First-principles data

CoNiSi4 in P4/mmm / r2SCAN / R at λ = 450 nm: 41 % / R at λ = 550 nm: 35 % / R at λ = 633 nm: 30 % / R at λ = 650 nm: 29 %
La8RuCu2 in C2/m, No. 12 / r2SCAN / R at λ = 450 nm: 59 % / R at λ = 550 nm: 63 % / R at λ = 633 nm: 64 % / R at λ = 650 nm: 64 %
La2YInO in P4/mmm / r2SCAN+rVV10 / R at λ = 450 nm: 52 % / R at λ = 550 nm: 55 % / R at λ = 633 nm: 61 % / R at λ = 650 nm: 62 %
Y2NiAs2 in P6_3/mmc, No. 194 / r2SCAN / R at λ = 450 nm: 37 % / R at λ = 550 nm: 41 % / R at λ = 633 nm: 42 % / R at λ = 650 nm: 40 %
Ca2Ir2B in Immm, No. 71 / r2SCAN / R at λ = 450 nm: 47 % / R at λ = 550 nm: 45 % / R at λ = 633 nm: 41 % / R at λ = 650 nm: 41 %
BaCuGe2 in R-3m, No. 166 / r2SCAN / R at λ = 450 nm: 51 % / R at λ = 550 nm: 48 % / R at λ = 633 nm: 49 % / R at λ = 650 nm: 49 %
ordered Mg0.5Zn0.5Au in I-4m2, No. 119 / r2SCAN / R at λ = 450 nm: 67 % / R at λ = 550 nm: 71 % / R at λ = 633 nm: 76 % / R at λ = 650 nm: 76 %
beta-MoB / r2SCAN / R at λ = 450 nm: 52 % / R at λ = 550 nm: 56 % / R at λ = 633 nm: 63 % / R at λ = 650 nm: 65 %
Ca2Au7Al3 in P2/m, No. 10 / r2SCAN / R at λ = 450 nm: 50 % / R at λ = 550 nm: 67 % / R at λ = 633 nm: 75 % / R at λ = 650 nm: 76 %
RbUSeS in R3m, No. 160 / r2SCAN+rVV10 / R at λ = 450 nm: 16 % / R at λ = 550 nm: 12 % / R at λ = 633 nm: 10 % / R at λ = 650 nm: 11 %
Mg13Ag3 in P-6m2, No. 187 / r2SCAN / R at λ = 450 nm: 87 % / R at λ = 550 nm: 86 % / R at λ = 633 nm: 83 % / R at λ = 650 nm: 83 %
VSn4 in Im-3m, No. 229 / r2SCAN / R at λ = 450 nm: 59 % / R at λ = 550 nm: 53 % / R at λ = 633 nm: 62 % / R at λ = 650 nm: 64 %
Au5AlSn2 in C2/m, No. 12 / r2SCAN / R at λ = 450 nm: 71 % / R at λ = 550 nm: 76 % / R at λ = 633 nm: 79 % / R at λ = 650 nm: 79 %
ZrPtZn5 in P4/mmm, No. 123 / r2SCAN / R at λ = 450 nm: 46 % / R at λ = 550 nm: 50 % / R at λ = 633 nm: 46 % / R at λ = 650 nm: 46 %
BiAuSe in P3m1, No. 156 / r2SCAN+rVV10 / R at λ = 450 nm: 75 % / R at λ = 550 nm: 77 % / R at λ = 633 nm: 74 % / R at λ = 650 nm: 75 %
HfMnGa2 in P4/mmm, No. 123 / r2SCAN / R at λ = 450 nm: 49 % / R at λ = 550 nm: 51 % / R at λ = 633 nm: 52 % / R at λ = 650 nm: 52 %
Ta6RhPt5 in Immm, No. 71 / r2SCAN / R at λ = 450 nm: 55 % / R at λ = 550 nm: 60 % / R at λ = 633 nm: 60 % / R at λ = 650 nm: 60 %
La3ScMg2 in P4/mmm / r2SCAN / R at λ = 450 nm: 58 % / R at λ = 550 nm: 59 % / R at λ = 633 nm: 59 % / R at λ = 650 nm: 59 %
NiPdGaAl in P4mm, No. 99 / r2SCAN / R at λ = 450 nm: 40 % / R at λ = 550 nm: 36 % / R at λ = 633 nm: 43 % / R at λ = 650 nm: 46 %
UOs2Si2 in I4/mmm / r2SCAN / R at λ = 450 nm: 44 % / R at λ = 550 nm: 46 % / R at λ = 633 nm: 49 % / R at λ = 650 nm: 49 %
Mg2Ag2Zn5Al in P4/mbm, No. 127 / r2SCAN / R at λ = 450 nm: 80 % / R at λ = 550 nm: 79 % / R at λ = 633 nm: 80 % / R at λ = 650 nm: 80 %
ScRhIr6 in Fm-3m, No. 225 / r2SCAN / R at λ = 450 nm: 70 % / R at λ = 550 nm: 74 % / R at λ = 633 nm: 74 % / R at λ = 650 nm: 74 %
CuAuIn2Se4 in I-42m, No. 121 / r2SCAN+rVV10 / R at λ = 450 nm: 28 % / R at λ = 550 nm: 26 % / R at λ = 633 nm: 27 % / R at λ = 650 nm: 28 %
ZrTiNi2 in P21/m / r2SCAN / R at λ = 450 nm: 52 % / R at λ = 550 nm: 54 % / R at λ = 633 nm: 55 % / R at λ = 650 nm: 55 %
YScW2C3 in Cm, No. 8 / r2SCAN / R at λ = 450 nm: 36 % / R at λ = 550 nm: 44 % / R at λ = 633 nm: 48 % / R at λ = 650 nm: 49 %
Y2Mg2Pd3 in C2/m, No. 12 / r2SCAN / R at λ = 450 nm: 45 % / R at λ = 550 nm: 52 % / R at λ = 633 nm: 62 % / R at λ = 650 nm: 63 %
Ti5Co in P6_3/mmc, No. 194 / r2SCAN / R at λ = 450 nm: 54 % / R at λ = 550 nm: 54 % / R at λ = 633 nm: 57 % / R at λ = 650 nm: 58 %
ZrNb2B4 in Immm, No. 71 / r2SCAN / R at λ = 450 nm: 47 % / R at λ = 550 nm: 50 % / R at λ = 633 nm: 55 % / R at λ = 650 nm: 55 %
Ca4AgInN2 in Amm2, No. 38 / r2SCAN / R at λ = 450 nm: 37 % / R at λ = 550 nm: 42 % / R at λ = 633 nm: 44 % / R at λ = 650 nm: 44 %
CaNiIn5 in P4/mmm, No. 123 / r2SCAN / R at λ = 450 nm: 70 % / R at λ = 550 nm: 69 % / R at λ = 633 nm: 69 % / R at λ = 650 nm: 70 %
Fe6NiRh in Cmmm, No. 65 / r2SCAN / R at λ = 450 nm: 53 % / R at λ = 550 nm: 55 % / R at λ = 633 nm: 57 % / R at λ = 650 nm: 58 %
BiZr2O2 in I4/mmm, No. 139 / r2SCAN / R at λ = 450 nm: 39 % / R at λ = 550 nm: 38 % / R at λ = 633 nm: 34 % / R at λ = 650 nm: 35 %